First-principles data

compound & symmetry & theory & remark & result \\
\hline
RuNiCu & P4mm & HSE06 & doubtful: it relaxed to a cell whose proportions differ from the given one's by over 8% & unit-cell volume 75.63 Å³; number of formula units Z 2; volume per atom 12.60 Å³ \\
RuZn₄Cd₂ & I4/mmm & PET-OMat-S (machine-learned potential) & - & cell volume V (Z = 2) 244.3 Å³ \\
Au₂CdSnSe₄ & I4̄2m & vdW-DF-cx & - & cell volume V 447.4 Å³; number of formula units Z 2; volume per atom 27.96 Å³ \\
Na₂InCrO₄ & C2/m & MACE-MPA-0 (machine-learned potential) & - & unit cell volume 190.8 Å³; number of formula units Z 2 \\
NaBaAs & P6̄2m & r2SCAN+rVV10 & - & conventional cell volume 268.4 Å³; number of atoms in the cell 9 \\
BaPb₅O₆ & C2/m & r2SCAN & - & unit cell volume (Z = 2) 456.2 Å³ \\
Pb₂TiSnO₆ & Pmm2 & MACE-MPA-0 (machine-learned potential) & - & cell volume 135.9 Å³; number of formula units Z 1 \\
Si₇Ge & I4̄2m & r2SCAN0 & - & volume of the conventional unit cell 322.1 Å³; number of formula units Z 2 \\
Ca₃Cd₂Al & P4/mmm & r2SCAN & - & volume of the conventional unit cell 162.5 Å³; number of atoms in the cell 6; volume per atom 27.08 Å³ \\
Mo & Cccm & HSE06 & - & volume of the unit cell (12 atoms) 189.7 Å³; volume per atom 15.81 Å³ \\
ZnGeS₃ & R3̄ & r2SCAN & - & conventional cell volume (hexagonal axes, 30 atoms) 593.5 Å³ \\
Cs₂AgAuCl₆ & I4/mmm & MACE-MPA-0 (machine-learned potential) & - & unit cell volume 633.5 Å³; number of atoms in the cell 20 \\
Fe₂Pd₈Sb & C2/m & PBEsol & - & unit cell volume 321.9 Å³; number of atoms in the cell 22; volume per atom 14.63 Å³ \\
Cd₄FeOSe₄ & I4̄ & SevenNet-l3i5 (machine-learned potential) & - & unit-cell volume 506.9 Å³; number of atoms in the cell 20 \\
B₇N₅Sb₂ & I4̄m2 & GFN1-xTB (tight binding) & - & unit cell volume (28 atoms) 263.5 Å³; volume per atom 9.411 Å³ \\
RbAuThSe₃ & Cmcm & r2SCAN+rVV10 & - & unit cell volume (Z = 4) 695.8 Å³ \\
BaLaAgFeO₅ & P4/nmm & r2SCAN+U & - & unit-cell volume (18 atoms) 260.3 Å³ \\
ZrRuP & Pnma & PET-MAD-S 1.6 (machine-learned potential) & - & volume of the unit cell 183.7 Å³; number of atoms in the cell 12 \\
Au₄In₇Sb & Amm2 & PET-OMAD-S (machine-learned potential) & - & unit cell volume 566.1 Å³; number of formula units Z 2 \\
SrPt₃P & I4mm & PBEsol & - & volume of the conventional unit cell 178.4 Å³; number of formula units Z 2; volume per atom 17.84 Å³ \\
Ga₃Al₂P₂Sb₃ & R3m & optB88-vdW & - & volume of the conventional unit cell (hexagonal axes) 795.4 Å³; number of formula units Z 3; volume per atom 26.51 Å³ \\
MnS2 & P21/c & PBE & - & unit-cell volume 164.3 Å³; number of formula units Z 4; volume per atom 13.69 Å³ \\
ordered Cd₀.₅Zn₀.₅S & P4̄m2 & PBE & - & volume of the unit cell (4 atoms) 91.74 Å³ \\
CdAlSbTe & R3m & r2SCAN+rVV10 & - & cell volume (hexagonal axes, 24 atoms) 759.6 Å³ \\